DFT results

A (10-1)-oriented surface of Sb2Te3 [#12] (terminated by Te over Sb, from the bulk band edges) was studied in r2SCAN+rVV10, where its surface ionization energy equals 4.60 eV.
LaAuGa2 [#63] was studied in PBEsol, where its bulk modulus equals 91 GPa.
Within r2SCAN+rVV10 shifted to the HSE06 gap, NaTl4Cl5 [#12] is found to have a refractive index at long wavelengths of 2.04, an electronic permittivity of 4.16, a refractive index at 589 nm of 2.12, a birefringence at long wavelengths of 0.030, a birefringence at 589 nm of 0.030 and a Abbe number of 17.
ScMg2HfPd4 [#166] was studied in r2SCAN, where its mean Bader charge (Sc) equals 1.63 e, its mean Bader charge (Mg) equals 1.57 e, its mean Bader charge (Hf) equals 1.71 e and its mean Bader charge (Pd) equals -1.62 e.
Within HSE06, As at an interstitial site (As_i) in Al7BN8 [#8] is found to have a transition level above valence band (+1/0) of 2.77 eV, a transition level below conduction band (+1/0) of 2.29 eV, a transition level above valence band (0/-1) of 3.11 eV, a transition level below conduction band (0/-1) of 1.95 eV, a transition level above valence band (-1/-2) of 4.32 eV and a transition level below conduction band (-1/-2) of 0.74 eV.
LaSc [#63] was studied in r2SCAN, where its volume equals 31.9 Å³ per atom.
Within r2SCAN with HSE06 band edges, O vacancy in HfW2O8 [P213] (site 4a at 0.48 0.48 0.48, in the growth that favours it most) (remark: further charges may be stable) is found to have a formation energy with Fermi level in mid gap of 0.24 eV.
Within r2SCAN, La4ZnGe3 [Pmm2] is found to have a magnetisation of 0.094 T and a spin polarisation at Fermi level of 27 %.
ordered Ge0.4Si0.6Se [#2] was studied in r2SCAN+rVV10, where its energy of formation equals -0.34 eV per atom.
Within r2SCAN+rVV10, Al at infinite dilution in CaMnBi2 [#129] (remark: it replaces Mn; with a chemical potential of -0.15 eV for the replaced atom) is found to have a heat of solution from its element of 0.46 eV.
Rb2MnZrS4 [#70] was studied in r2SCAN+rVV10, where its electrons per atom (filled shells, Rb 4p) equals 6.0, its band centre from the valence band top (filled shells, Rb 4p) equals -10.67 eV, its electrons per atom (filled shells, Mn 3d) equals 5.4, its band centre from the valence band top (filled shells, Mn 3d) equals -2.49 eV, its electrons per atom (filled shells, Zr 4d) equals 2.9 and its electrons per atom (filled shells, S 3p) equals 4.9.
Within PBEsol, a (11-20)-oriented surface of PdNiF6 [#148] (12.3 Å film) is found to have a surface electron affinity of 7.98 eV.
Within r2SCAN with HSE06 band edges, a Si-site vacancy (V_Si) in BaSi2O2N2 [#60] is found to have a transition level above valence band (+1/0) of 1.75 eV, a transition level below conduction band (+1/0) of 2.69 eV, a transition level above valence band (0/-1) of 2.89 eV, a transition level below conduction band (0/-1) of 1.54 eV, a transition level above valence band (-1/-4) of 2.98 eV and a transition level below conduction band (-1/-4) of 1.46 eV.
Within r2SCAN, Ca2Cu3AuGe4 [#115] is found to have a reflectance (450 nm) of 33 %, a reflectance (550 nm) of 56 %, a reflectance (633 nm) of 70 % and a reflectance (650 nm) of 71 %.
Within r2SCAN, YCu3P2 [#12] is found to have a mean Bader charge (Y) of 1.81 e, a mean Bader charge (Cu) of 0.14 e and a mean Bader charge (P) of -1.11 e.
Within r2SCAN with HSE06 band edges, Ge-site As (As_Ge) in beta-Ge3N4 is found to have a unpaired electrons (charge +1) of 0.00, a unpaired electrons (charge 0) of 1 and a unpaired electrons (charge -1) of 0.00.